monoclinic CaGeAs2O8 [C2/m, No. 12] | r2SCAN | mean distance between the calcium site and the 10 closest atoms: 2.733 Å
tetragonal yttrium ruthenium palladium boride YRuPd2B [P4/mmm, No. 123] | r2SCAN | unscreened Drude plasma frequency ħω_p: 2.36 eV | lowest principal unscreened plasma frequency: 2.21 eV | lowest plasmon excitation energy: 13.16 eV | opaque-surface solar absorptance α_sol: 46 % | VLT (10 nm film): 18 % | hyperbolic window width: 0.00 eV
CaZrPt2As2 [P63/mmc] | r2SCAN | principal EFG component Vzz at the Ca site: 0.47 ×10²¹ V/m² | η of the EFG at Ca: 0.00 | magnitude of e²qQ/h at the Ca site: 0.466 MHz | highest Ca NQR frequency: 0.100 MHz | principal EFG component Vzz at the Zr site: 3.15 ×10²¹ V/m² | η of the EFG at Zr: 0.00
triclinic MgVP2O7 [P-1, No. 2] | HSE06 | largest sphere-integrated V moment magnitude: 2.22 μB
tetragonal Na2CoP2O7 [P4_2/mnm, No. 136] | r2SCAN+U | principal EFG component Vzz at the Co site: 3.39 ×10²¹ V/m² | η of the EFG at Co: 0.00 | magnitude of e²qQ/h at the Co site: 34.4 MHz | highest Co NQR frequency: 7.37 MHz | principal EFG component Vzz at the P site: 6.35 ×10²¹ V/m² | η of the EFG at P: 0.29
monoclinic GeTa2O6 [Cc, No. 9], substitutional N impurity at the O site | the study of a defect (r2SCAN, against HSE06's band edges, with one trapped carrier's self-interaction removed) | formation energy of the defect with the Fermi level at mid-gap, under growth conditions that favour it: 1.76 eV
hexagonal intermetallic Pd2Cu [P6_3/mmc, No. 194] | HSE06 | DOS near EF (about ±0.2 eV): 0.681 states/eV per atom
trigonal rubidium silver iron chloride Rb3Ag2FeCl9 [P-3m1, No. 164] | r2SCAN+U+rVV10 | plasma energy ħω_p: 1.06 eV | vF,rms: 3.21 ×10⁵ m/s | resistivity–mean free path product (ρλ): 151 ×10⁻¹⁶ Ω m² | smallest principal plasma frequency: 0.82 eV | highest plasma frequency ωp in any direction: 1.16 eV | electrical resistivity times electron mean free path (ρ·λ) for transport along the best axis: 130 ×10⁻¹⁶ Ω m²
orthorhombic intermetallic Hf6CoZn5 [Immm, No. 71] | r2SCAN | Bader volume averaged over Hf sites: 16.2 Å³ | Bader volume averaged over Co sites: 18.6 Å³ | Bader volume averaged over Zn sites: 18.6 Å³
Zr3CoC [Cmcm] | r2SCAN | average QTAIM charge of Zr: 1.38 e | average QTAIM charge of Co: -1.96 e | average QTAIM charge of C: -2.17 e
monoclinic KAsSe2 [Cc, No. 9] | optB88-vdW | unit-cell parameter a: 7.791 Å | lattice parameter b: 10.439 Å | lattice parameter c: 12.814 Å | β: 109.08 degrees
orthorhombic Li2GeO3 [Cmc2_1, No. 36], substitutional C impurity at the O site, 4a position with (x, y, z) = (0, 0.37, 0.86) | r2SCAN with HSE06 band edges (remark: further charges may be stable) | no. of unpaired electrons for defect charge +4: 0.00 | no. of unpaired electrons for defect charge 0: 2 | no. of unpaired electrons for defect charge -1: 1 | no. of unpaired electrons for defect charge -2: 0.00
monoclinic intermetallic CoRh2Ir [Cm, No. 8] | r2SCAN | Co 3d orbital occupancy per atom: 7.6 | occupied Co 3d band center relative to the Fermi level: -2.74 eV | Rh 4d orbital occupancy per atom: 8.2 | occupied Rh 4d band center relative to the Fermi level: -3.17 eV | Ir 5d orbital occupancy per atom: 7.8 | occupied Ir 5d band center relative to the Fermi level: -3.71 eV
cubic lutetium osmium germanide Lu4Os7Ge6 [Im-3m, No. 229] | r2SCAN | net magnetization: 0.09 μB/atom
Fm-3m Ag(111) on F-43m GaSb(111)A | r2SCAN+rVV10 | closest atomic contact across the interface: 2.71 Å | interface dipole barrier: 0.535 eV
2H-SnS2 [P-3m1, No. 164] | the RPA on formation and cohesion (on r2SCAN's orbitals) (remark: from white Sn) | formation energy in the random phase approximation: -0.55 eV atom⁻¹; vs measured: formation enthalpy -154 kJ/mol (298 K)
orthorhombic intermetallic WFeRuIr [Pmmm, No. 47] | r2SCAN + SOC | Fe orbital moment for magnetization along the a axis: 0.064 μB | μ_orb of Fe (spins ∥ b): 0.061 μB
Pd5Pt6Sb [Immm] | r2SCAN | partial DOS of Pd 4d states at EF per eV and Pd atom: 1.14 | partial DOS of Pt 5d states at EF per eV and Pt atom: 1.26 | partial DOS of Sb 5s states at EF per eV and Sb atom: 0.19 | partial DOS of Sb 5p states at EF per eV and Sb atom: 0.19
orthorhombic ordered Ge0.5Sn0.5 [Pmma, No. 51] | sX-LDA | calculated bandgap: 0.00 eV
calciborite (CaB2O4) [Pccn, No. 56] | r2SCAN | ion-clamped dielectric constant: 2.76 | lowest zone-centre optical mode frequency: 74 cm-1 | highest Γ-point phonon frequency including LO–TO splitting: 1458 cm-1
tetragonal intermetallic V2FeRu [P4/mmm, No. 123] | r2SCAN + SOC | V orbital moment for magnetization along the c axis: -0.006 μB | Ru orbital moment for magnetization along the c axis: 0.006 μB | V orbital moment for magnetization along the a axis: -0.009 μB | Ru orbital moment for magnetization along the a axis: 0.008 μB
rhombohedral Y8PtAs3Se4 [R-3m, No. 166] | r2SCAN | bulk modulus K: 75 GPa
triclinic V3Mn2ReCo3Pt3 [P-1, No. 2], +1.5% equibiaxial strain in (100), other strain components zero | PBEsol+DMFT | largest long-lived d-shell local moment in the paramagnetic state: 2.122 μB | maximum equal-time d-shell moment: 2.795 μB
rhombohedral ZnPb3S3Se [R3m, No. 160] | r2SCAN (remark: doubtful: the cell's symmetry or starting geometry may have kept it from a lower structure) | average volume per atom: 24.4 A^3/atom
orthorhombic hafnium boride Hf5B2 [Cmc2_1, No. 36] | r2SCAN | average volume per atom: 17.0 A^3/atom
cubic potassium lithium cadmium fluoride K2LiCdF6 [Fm-3m, No. 225] | r2SCAN | magnetic moment on the cadmium atom: 0.20 μB | magnetic moment on the fluorine atom: 0.14 μB
monoclinic TlCuAsO4 [C2/c, No. 15], calculated at 600 K | r2SCAN | lattice thermal conductivity along the a axis within a single 100 nm grain: 0.65 W m⁻¹ K⁻¹ | lattice thermal conductivity along the b axis within a single 100 nm grain: 0.90 W m⁻¹ K⁻¹ | c-axis lattice thermal conductivity of a single 100 nm grain: 0.49 W m⁻¹ K⁻¹
hexagonal intermetallic NbCoAl [P-62m, No. 189] | r2SCAN | Bader volume averaged over Nb sites: 15.0 Å³ | Bader volume averaged over Co sites: 19.4 Å³ | Bader volume averaged over Al sites: 8.4 Å³
orthorhombic intermetallic ErNiGa2 [Cmcm, No. 63] | r2SCAN | max. phonon frequency: 247 cm-1 | average phonon frequency ⟨ω⟩: 150 cm-1 | Debye temperature from the mean phonon frequency: 287 K | width of the widest forbidden frequency range between phonon bands: 0 cm-1 | zero-point energy correction: 27.8 meV/atom | constant-volume specific heat capacity at 298 K: 0.260 J g⁻¹ K⁻¹
monoclinic intermetallic Y2RuGa2 [C2/m, No. 12] | r2SCAN | unscreened Drude plasma frequency ħω_p: 2.45 eV | lowest principal unscreened plasma frequency: 2.22 eV | lowest plasmon excitation energy: 14.19 eV | localised surface plasmon Q factor (−ε1/ε2) for 633 nm light: 0.14 | opaque-surface solar absorptance α_sol: 45 % | VLT (10 nm film): 30 %
SrPd2Al3 [P6/mmm] | r2SCAN | D(EF): 0.42 per eV per atom
trigonal strontium magnesium antimonide SrMg2Sb2 [P-3m1, No. 164] | r2SCAN+rVV10 and r2SCAN | electron polaron coupling constant α: 0.704 | polaron binding energy E_pol (electron): 17 meV | m*_pol (electron): 0.37 m₀ | Fröhlich electron-phonon coupling parameter for holes: 0.696 | polaron binding energy for holes: 17 meV | hole polaron effective mass: 0.52 m₀